Computed values

When NaCu3Pt4O12 (space group Im-3) is calculated with r2SCAN (remark: the magnetic order is undecided), the largest atomic magnetic moment is 0.42 Bohr magnetons, the μ_0M is 0.00 T, the magnitude of the spin polarization at the Fermi level is 0.00 % and the energy advantage of parallel spin alignment over the best alternative arrangement is -1.5 meV per magnetic atom.
We ran r²SCAN+U on FeTiF6 (space group P-1) and found that its d_NN(Ti–F) is 1.87 angstrom and its d_NN(Fe–F) is 2.02 angstrom.
We ran r2SCAN on ScNb4C4 (space group I4/m) and found that its number of 3d electrons per scandium atom in filled states is 1.8, its band center ε_3d − E_F of occupied Sc states is -2.67 eV, its number of 4d electrons per niobium atom in filled states is 4.0, its number of 2p electrons per carbon atom in filled states is 3.2 and its band center ε_2p − E_F of occupied C states is -4.32 eV.
When TaNbPt (space group Fmmm) is calculated with r2SCAN, the DOS within ~0.2 eV of E_F is 0.759 states/eV per atom.
When Rb2HgSnTe4 (space group I-42m) is calculated with r²SCAN+rVV10, the average QTAIM charge of Rb is 0.78 e, the average QTAIM charge of Hg is 0.18 e, the average QTAIM charge of Sn is 0.82 e and the average QTAIM charge of Te is -0.64 e.
We ran r²SCAN+rVV10 on Be2Au4O5(OH)3F3 (space group P21/m) and found that its ρ is 7.69 g/cm³, its formation energy with respect to competing phases is 54 meV atom⁻¹ and its energy of cohesion is 4.00 eV per atom.
We ran r²SCAN+rVV10 on TlAg2InSe4 (space group I-4) and found that its EFG V_zz (Tl) is -1.22 ×10²¹ V/m², its EFG asymmetry parameter η at the Tl site is 0.00 and its EFG asymmetry parameter η at the In site is 0.00.
We ran DD-RSH-CAM on V_O in X2-Y2SiO5 (space group C2/c) (at (0.09, 0.5, 0.14), Wyckoff 8f) (remark: further charges may be stable) and found that its free-to-bound emission linewidth at room temperature (hole capture in charge state -1) is 0.65 eV.
When Ba2ScZrO6 (space group Fm-3m) is calculated with r2SCAN, the d_NN(Zr–O) is 2.09 angstrom, the d_NN(Sc–O) is 2.10 angstrom and the d_NN(Ba–O) is 2.97 angstrom.
We ran PBEsol on Sc3Sb2 (space group R-3m) and found that its bulk elastic modulus is 59 GPa.
When K3Cu2Cl6 (space group Immm) is calculated with r²SCAN+rVV10, the average volume per atom is 24.6 Å^3/atom.
We ran HLE16 on Ba2Li4Sn2SeS5Te2 (space group Cm) and found that its electron effective mass m* is 0.97 mₑ.
When PuH2Cl6 (space group C2/c) is calculated with HSE06, the calculated E_g (direct) is 2.42 eV.
We ran r²SCAN+U on the random-alloy phase of FeRhO3 (space group R-3c) and found that its ΔE_f is -1.32 eV per atom.
We ran r2SCAN on Ti3Ni3Pt2 (space group Pmmm) (remark: metallic, and in good metals electrons carry most of the heat) and found that its B/G is 2.43, its P-wave velocity V_P is 5.38 km s⁻¹, its transverse elastic wave velocity v_t is 2.77 km s⁻¹, its average sound velocity is 3.11 km s⁻¹, its characteristic Debye temperature Θ is 388 K and its minimum lattice thermal conductivity is 1.1 W/m·K.
We ran r²SCAN with spin–orbit coupling on p-type carriers in InAsO3 (space group R3m) and found that its thermopower at room temperature for a doping level of 1e+18 cm⁻³ is 641 uV/K, its thermopower at room temperature for a doping level of 1e+19 cm⁻³ is 444 uV/K, its thermopower at room temperature for a doping level of 1e+20 cm⁻³ is 259 uV/K and its thermopower at room temperature for a doping level of 1e+21 cm⁻³ is 144 uV/K.